First-principles data

We ran r2SCAN on AlGaBaSe$_4$ (space group No. 125) and found that its unit-cell volume (14 atoms) is 410.3 Å³.

We ran PET-OMat-S (machine-learned potential) on rock-salt ZnTe and found that its unit cell volume (8 atoms) is 193.5 Å³.